Computed values

1. HgZn4Te5 in No. 119, +2.4% shear, axes [100] and [001]: Stillinger-Weber (force field) softest optical mode frequency at q = 0 (negative if unstable) 36.66 cm^-1
2. Sc4Te3SeS3 in No. 5: PBEsol softest optical mode frequency at q = 0 (negative if unstable) -32.65 cm^-1
3. AuPS2 in No. 6, under biaxial strain of -1% in the (100) plane: HSE06+D3 softest optical mode frequency at q = 0 (negative if unstable) 102.7 cm^-1
4. RuPdNi2 in No. 123, keeping the MnPdNi2 lattice: HISS (remark: doubtful: the cells may be in different spin or electronic states, so their differences needn't come from the stated change) softest optical mode frequency at q = 0 (negative if unstable) 128.8 cm^-1
5. Zn4GeSe5 in No. 79: HSE06 softest optical mode frequency at q = 0 (negative if unstable) 45.84 cm^-1
6. Sr2PdPtGe6 in Amm2: r2SCAN softest optical mode frequency at q = 0 (negative if unstable) 80.82 cm^-1
7. Sr2HfS4 in No. 55, +0.5% axial strain in the [010] direction: r2SCAN softest optical mode frequency at q = 0 (negative if unstable) 20.23 cm^-1, mean electronic dielectric constant ε_∞ 5.378, n_avg (long-wavelength limit, mean over directions) 2.319
8. L21 MnPd2In, under biaxial strain of +0.75% in the (001) plane: PBEsol softest optical mode frequency at q = 0 (negative if unstable) 117.4 cm^-1
9. H2AlCl5 in No. 1: r2SCAN+D3(BJ) (remark: doubtful: the cells may differ in a second way, such as a distortion that only some of them made, so their differences needn't come from the stated change) softest optical mode frequency at q = 0 (negative if unstable) 46.10 cm^-1
10. SrPbCu2As2 in P-3m1: HSE06 softest optical mode frequency at q = 0 (negative if unstable) 48.00 cm^-1
11. BeMgSn2As4 in I-42m: PET-OMat-S+D3(BJ) (machine-learned potential) softest optical mode frequency at q = 0 (negative if unstable) 68.27 cm^-1
12. TaTiCo4Mo2 in No. 115: PET-OMat-S (machine-learned potential) softest optical mode frequency at q = 0 (negative if unstable) 66.87 cm^-1
13. WIr5 in No. 65: r2SCAN softest optical mode frequency at q = 0 (negative if unstable) 98.88 cm^-1
14. BaWF6 in No. 225: PBEsol softest optical mode frequency at q = 0 (negative if unstable) 32.06 cm^-1
15. InAuSb2 in No. 115, keeping the InGaSb2 lattice: PET-OMat-S (machine-learned potential) softest optical mode frequency at q = 0 (negative if unstable) 22.93 cm^-1
16. In2Ga2AlP5 in I-4m2, on the lattice of In2Ga2AlAs5: PET-OMAD-S (machine-learned potential) softest optical mode frequency at q = 0 (negative if unstable) 56.22 cm^-1